First-principles data

Formula	Space group	Theory	Result
Cu2SnTe3	Imm2	r²SCAN+rVV10	conventional cell volume 338.6 Å³; number of atoms in the cell 12
SrHI	P4/nmm	DFT (r2SCAN)	conventional cell volume 164.2 Å³; number of formula units Z 2
LaTa2Si2C	P4/mmm	MACE-MPA-0 (machine-learned potential)	conventional cell volume (Z = 1) 106.9 Å³; volume per atom 17.82 Å³
Cd5HgTe6	P31m	DFT-PBEsol	conventional cell volume (Z = 1) 411.5 Å³
MgPtTe	F-43m	r²SCAN+rVV10	conventional cell volume (Z = 4) 253.9 Å³; volume per atom 21.16 Å³
NbMo	Pm-3m	DFT (r2SCAN)	conventional cell volume 33.37 Å³; number of formula units Z 1
C7H12Cl6N6O6	C2	PET-OMat-S+D3(BJ) (machine-learned potential)	conventional cell volume (Z = 2) 889.9 Å³
Cs2LiRhF6	P-3m1	PET-MAD-S 1.6 (machine-learned potential)	conventional cell volume 171.8 Å³; number of formula units Z 1
Ga2Se5	C2	DFT (r2SCAN)	conventional cell volume (14 atoms) 377.2 Å³
SrCoF4	I4/mcm	r²SCAN+U	conventional cell volume (Z = 4) 341.0 Å³; volume per atom 14.21 Å³
SrCrO3	P3121	r²SCAN+U	conventional cell volume 167.6 Å³; number of formula units Z 3
TaWN2	P63/mmc	DFT (r2SCAN)	conventional cell volume 83.28 Å³; number of atoms in the cell 8